| Formula | Symmetry | Theory | Result |
|---|---|---|---|
| ScTi₂NbN₄ | No. 10 | DFT (r2SCAN) | average Bader volume of Sc 8.3 Å³; average Bader volume of Ti 7.8 Å³; average Bader volume of Nb 11.1 Å³; average Bader volume of N 11.6 Å³ |
| Mg₅Zn | No. 8 | DFT (r2SCAN) | average Bader volume of Mg 12.8 Å³; average Bader volume of Zn 38.3 Å³ |
| Cs6AtBr5 | C2/m | r²SCAN+rVV10 | average Bader volume of Cs 41.4 Å³; average Bader volume of At 66.5 Å³; average Bader volume of Br 49.4 Å³ |
| KSrTaS₄ | No. 11 | r²SCAN+rVV10 | average Bader volume of K 21.7 Å³; average Bader volume of Sr 19.2 Å³; average Bader volume of Ta 14.2 Å³; average Bader volume of S 35.2 Å³ |
| Pd₃Au₂Zn₂ | No. 12 | DFT (r2SCAN) | average Bader volume of Pd 15.8 Å³; average Bader volume of Au 18.7 Å³; average Bader volume of Zn 11.2 Å³ |
| ZrNiSi | P21/m | DFT (r2SCAN) | average Bader volume of Zr 13.5 Å³; average Bader volume of Ni 13.8 Å³; average Bader volume of Si 17.2 Å³ |
| MgAlF₅·2H₂O | No. 74 | DFT (r2SCAN) | average Bader volume of Mg 4.5 Å³; average Bader volume of Al 3.0 Å³; average Bader volume of O 17.5 Å³; average Bader volume of H 1.8 Å³; average Bader volume of F 13.6 Å³ |
| TiNi₁₄Ga | No. 123 | DFT (r2SCAN) | average Bader volume of Ti 8.8 Å³; average Bader volume of Ni 11.0 Å³; average Bader volume of Ga 10.9 Å³ |